First-principles data

Formula  Space group  Theory  Result
Mg2ZnIn  P4/mmm  r2SCAN  unit cell volume 80.20 Å³; number of formula units Z 1; volume per atom 20.05 Å³
Sn3Cd3SSe5  #156  PBEsol  cell volume V (12 atoms) 374.6 Å³